Crystal  Space group  Method  Remark  Formation enthalpy [eV per atom]
Zr3RhAl3  Cmcm, #63  r2SCAN meta-GGA  -  -0.6
SiTe2F5  C2/m, #12  GAM  doubtful: it includes the strain energy of another functional's geometry  -2.2
Ir5Sn7  I4mm, #107  r2SCAN meta-GGA  -  -0.3
ordered Mg0.25Hg0.75Se  Pc, #7  DFT-LDA  doubtful: it includes the strain energy of another functional's geometry  -0.5
HfWSi  Ima2, #46  AM05  doubtful: it includes the strain energy of another functional's geometry  -0.5
Y5RuAl4  P4/mmm, #123  DFT (PBEsol)  -  -0.4
TaTi2Mo9  Immm, #71  r2SCAN meta-GGA  -  -0.1
Y3Sc2InN6  Pmm2, #25  DFT-LDA  doubtful: it includes the strain energy of another functional's geometry  -1.7
ordered Sc0.5Al2.5BN4  P3m1, #156  DFT-LDA  doubtful: it includes the strain energy of another functional's geometry  -1.4
NbPd2Au  R-3m  OFR2  -  -0.2
ordered BaIn2.5AlGa0.5  P-4m2, #115  DFT-LDA  doubtful: it includes the strain energy of another functional's geometry  -0.4
Sr2UPuO6  P21/c, #14  r2SCAN+U  -  -3.5
ordered Mg1.5Cd1.5Zn2Sn  I4/mmm, #139  BLYP  doubtful: it includes the strain energy of another functional's geometry  0.1
BaSn3S4  Pm, #6  r2SCAN+rVV10  -  -1.0
ordered Hf1.5Ti0.5Pd  P4mm, #99  HSE06 hybrid DFT  -  -0.5
Sc4RuPd  P4/mmm, #123  r2SCAN meta-GGA  -  -0.5
K2Ce2CrSe6  C2/m, #12  r2SCAN+rVV10  -  -1.6
Ba2AgLiTe2F2  P-4m2  r2SCAN meta-GGA  -  -2.4
ordered Rb0.5K0.5TlIn2Te2  C2/m, #12  DFT (PBEsol)  -  -0.3
Sc2SnSe  Pmmn, #59  r2SCAN meta-GGA  -  -1.2
NaGaGeO4  I-4  DFT (PBEsol)  -  -1.9
BaSe3  Cmcm  r2SCAN+rVV10  -  -1.2
CaPd4In  F-43m, #216  r2SCAN meta-GGA  -  -0.6
Hg2TlF  Pmmn, #59  r2SCAN+rVV10  -  -0.9